DFT results

- TaNiAl₆ [No. 5]: DFT-r2SCAN unit cell volume (48 atoms) 714.7 Å³
- Mg₁₆Co₁₅SnGe₁₆ [No. 121]: DFT-r2SCAN volume of the unit cell (Z = 2) 1504 Å³, volume per atom 15.67 Å³
- Li₄Ni₃Cu₂Ge₃ [No. 156]: DFT-r2SCAN volume of the conventional unit cell 141.5 Å³, number of formula units Z 1, volume per atom 11.79 Å³
- LiAuB2C2 [P-3m1]: DFT-r2SCAN cell volume 65.27 Å³, number of formula units Z 1, volume per atom 10.88 Å³
- CdS [No. 59]: DFT-r2SCAN unit cell volume 332.5 Å³, number of formula units Z 6
- MgS [No. 160]: r²SCAN+rVV10 unit cell volume (hexagonal axes) 405.2 Å³, number of formula units Z 9
- PbVNO₂ [No. 123]: rSCAN volume of the conventional unit cell (5 atoms) 57.68 Å³
- LiSrScF₆ [No. 150]: DFT-r2SCAN cell volume (27 atoms) 378.3 Å³
- Zr2MoMg [P4/mmm]: DFT-PBEsol unit-cell volume 79.71 Å³, number of atoms in the cell 4, volume per atom 19.93 Å³
- HfSSe [No. 8]: rev-vdW-DF2 unit-cell volume 423.1 Å³, number of atoms in the cell 18
- BaCeO2F2 [R3m]: PET-OMat-S (machine-learned potential) volume of the conventional unit cell (hexagonal axes, Z = 3) 304.7 Å³
- KNaS [No. 129]: DFT-HSE06 unit cell volume 169.1 Å³, number of formula units Z 2
- MgSn₂Se₃ [No. 164]: TPSS volume of the unit cell (6 atoms) 152.6 Å³
- Dy₃Ni₂Ga₃ [No. 63]: DFT-r2SCAN volume of the unit cell (32 atoms) 614.1 Å³
- InHf₃N₅ [No. 8]: DFT-r2SCAN volume of the conventional unit cell 236.9 Å³, number of formula units Z 2, volume per atom 13.16 Å³
- CoI₂ [No. 26]: r²SCAN+rVV10 conventional cell volume 210.1 Å³, number of formula units Z 2, volume per atom 35.02 Å³
- CaBePu₂N₄ [No. 63]: DFT-r2SCAN cell volume (Z = 4) 433.9 Å³
- FeCoSn₃Si [No. 5]: PET-OMat-S (machine-learned potential) volume of the conventional unit cell 204.9 Å³, number of atoms in the cell 12
- WC-type WN: DFT-PBE volume of the unit cell 20.59 Å³, number of formula units Z 1
- CaZnO2 [I41/amd]: DFT-HSE06 unit-cell volume (Z = 4) 189.4 Å³
- Mg2FeF6 [Fm-3m]: DFT-PBEsol volume of the unit cell (Z = 4) 413.2 Å³
- Sc₂Pd₃Ga [No. 164]: DFT-r2SCAN unit cell volume 99.54 Å³, number of formula units Z 1
- AuSb [P21/m]: rev-vdW-DF2 conventional cell volume (4 atoms) 90.44 Å³
- TmAu₃ [No. 59]: optB88-vdW unit cell volume 156.8 Å³, number of atoms in the cell 8